Calculated properties

r2SCAN gives LiNiPt2 [Cmmm, #65] a magnon band width of 197 meV.
r2SCAN predicts that SrVRh2 [P4/mmm] has a magnon band width of 124 meV.